First-principles data

Compound, Space group, System, Method, Longest Fe bond length in the first coordination shell [Å], Mean strain normal to the load axis [%]
B4CoCuFe2, Imm2, -0.8% uniaxial strain along [100], DFT-PBEsol, 2.156, 0.267